formula	symmetry	theory	N(EF) [per eV per atom]
AlGaCr4C2	P-6m2	r²SCAN	0.46
Pd2NbHf3	P4/mmm	r²SCAN	1.00
Ta2MnHg2Se6	C2/m	r²SCAN+rVV10	0.063
Sn2Al2Au5	P-1	r²SCAN	0.35
Ni19Dy3B10	C2/m	r²SCAN	0.52
Ga4Cu2Zr3	C2/m	r²SCAN	0.38
NbV2Ga	P4/mmm	r²SCAN	0.52
SnFe8Hf3	R3m	r²SCAN	0.38
LaNi4P3	P4/mmm	r²SCAN	0.78
Au4PdMg2	I4/mmm	r²SCAN	0.27
CoRhIrPt	P4mm	r²SCAN	1.03
CuNbSe2	P63mc	r²SCAN	0.031
Al4CoEu2Ge2	I4/mmm	r²SCAN	0.54
RuCa2Si2	C2/m	r²SCAN	0.46
SnSr2TeSe5	Cmc21	r²SCAN+rVV10	0.11
La2IrAgIn	P21/m	r²SCAN	0.66